Ca3MnN4 in Pnma by r²SCAN => nearest neighbours (Mn–N) 1.71 Å, nearest neighbours (Ca–N) 2.31 Å
HoS(100)/Cr3C2(001) interface by r²SCAN+rVV10 => work of separation 2.19 J/m², shortest distance across 2.39 Å, contact potential -2.40 eV
a-Ge31S36Sb33 by r²SCAN+rVV10 (remark: a learned potential made the glass; its conductivities tend to be high) => Cahill-Pohl minimum thermal conductivity at 300 K 0.39 W/(m K), Cahill-Pohl minimum thermal conductivity at high temperature 0.40 W/(m K), longitudinal speed of sound 3.02 km/s, transverse speed of sound 1.68 km/s
YInS3 in Cmc2_1, in the ScInS3 lattice by HSE06+D3(BJ) => computed smallest direct gap 2.789 eV